We ran PBEsol+U on CoFeCrScO$_6$ (R3) (remark: doubtful: it includes the strain energy of another functional's geometry) and found that its energy of mixing ΔE$_{mix}$ (reference states: Cr$_2$FeCoO$_6$ and Sc$_2$FeCoO$_6$, both in space group R3) is -59.08 meV atom⁻¹.